We ran r²SCAN shifted to the HSE06 gap on triclinic K<sub>4</sub>ZnW<sub>3</sub>O<sub>12</sub> [P-1] and found that its long-wavelength refractive index is 1.73, its clamped-ion dielectric permittivity ε(∞) is 3.00, its optical constant n at 589 nm is 1.76, its zero-frequency electronic birefringence Δn(0) is 0.014, its 589 nm birefringence is 0.015 and its ν<sub>d</sub> is 41.

We ran r²SCAN shifted to the HSE06 gap on trigonal Mg<sub>2</sub>HgF<sub>6</sub> [P-31m] and found that its long-wavelength refractive index is 1.50, its clamped-ion dielectric permittivity ε(∞) is 2.24, its optical constant n at 589 nm is 1.51, its zero-frequency electronic birefringence Δn(0) is 0.002, its 589 nm birefringence is 0.002 and its ν<sub>d</sub> is 60.

When mullite-type Bi<sub>2</sub>Fe<sub>4</sub>O<sub>9</sub> is calculated with r²SCAN+U shifted to the HSE06 gap, the long-wavelength refractive index is 2.18, the clamped-ion dielectric permittivity ε(∞) is 4.75, the optical constant n at 589 nm is 2.27, the zero-frequency electronic birefringence Δn(0) is 0.050, the 589 nm birefringence is 0.057 and the ν<sub>d</sub> is 17.

We ran r²SCAN+U+rVV10 shifted to the HSE06 gap on tetragonal K<sub>2</sub>AgVCl<sub>6</sub> [I4/m] and found that its long-wavelength refractive index is 1.86, its clamped-ion dielectric permittivity ε(∞) is 3.47, its optical constant n at 589 nm is 1.94, its zero-frequency electronic birefringence Δn(0) is 0.098, its 589 nm birefringence is 0.150 and its ν<sub>d</sub> is 11.